Compound; Symmetry; Case; Method; Result
orthorhombic La2Ni2Sn3Sb; Pmma, orthorhombic; (001) face, slab: large; r²SCAN; "DFT-r2SCAN adsorption energy of atomic hydrogen 0.17 eV; E_ads of CO (r2SCAN) -0.69 eV; r²SCAN adsorption energy difference ΔE_H − ΔE_CO 0.86 eV"
CuAg3Zn2; C2/m; (310) surface, slab: large; r²SCAN; "DFT-r2SCAN adsorption energy of atomic hydrogen -0.09 eV; E_ads of CO (r2SCAN) -0.79 eV; r²SCAN adsorption energy difference ΔE_H − ΔE_CO 0.70 eV"
orthorhombic Ho3Te2; Pnma, orthorhombic; -; r²SCAN; DFT-r2SCAN adsorption energy of atomic hydrogen -1.291 eV
tetragonal Hf3Pd5; P4/mmm, tetragonal; (110) face; r²SCAN; "DFT-r2SCAN adsorption energy of atomic hydrogen -0.93 eV; DFT-r2SCAN adsorption energy of atomic sulfur -3.02 eV; difference in adsorption energies (H minus S) at the r²SCAN level 2.09 eV"
Fe2Co3Ga; P-3m1; (10-14) surface; r²SCAN; "DFT-r2SCAN adsorption energy of atomic hydrogen -0.716 eV; E_ads of CO (r2SCAN) -2.01 eV; r²SCAN adsorption energy difference ΔE_H − ΔE_CO 1.30 eV"
monoclinic La2Mn2Si2C; C2/m, monoclinic; (001) face, slab: large; r²SCAN; "DFT-r2SCAN adsorption energy of atomic hydrogen -0.42 eV; DFT-r2SCAN adsorption energy of atomic nitrogen -0.59 eV; difference in adsorption energies (H minus N) at the r²SCAN level 0.17 eV"